Formula  Symmetry  Method  Result
PdAsO4  No. 109  GGA-PBEsol  unit cell volume 252.5 Å³; number of atoms in the cell 24
Hf3Ti7Ga3Sb3  No. 189  r2SCAN+rVV10  unit cell volume (Z = 1) 291.0 Å³
CuGaTeSe  No. 9  PBEsol+D3(BJ)  unit cell volume 383.9 Å³; number of atoms in the cell 16
CdHg4Zn3Te8  No. 156  OFR2  unit cell volume 512.6 Å³; number of formula units Z 1
CaZn2H3O3F3  No. 8  SevenNet-0+D3(BJ) (machine-learned potential)  unit cell volume (24 atoms) 268.7 Å³; volume per atom 11.20 Å³
Cs2TlInO4  No. 82  r²SCAN  unit cell volume (16 atoms) 343.4 Å³
Ca3Ni2Al9  No. 71  r2SCAN+rVV10  unit cell volume 517.4 Å³; number of formula units Z 2
HgZnO2  No. 160  LDA  unit cell volume (hexagonal axes) 164.7 Å³; number of formula units Z 3
RbTlAg2Cl4  No. 23  r2SCAN+rVV10  unit cell volume (16 atoms) 439.4 Å³
calcium polonide (CaPo)  No. 216  r²SCAN  unit cell volume (8 atoms) 381.0 Å³
As2O2Te  No. 139  SCAN+rVV10  unit cell volume 155.3 Å³; number of atoms in the cell 10; volume per atom 15.53 Å³
Zn5S2Se3  I-4m2  PET-OMat-S (machine-learned potential)  unit cell volume 444.2 Å³; number of formula units Z 2; volume per atom 22.21 Å³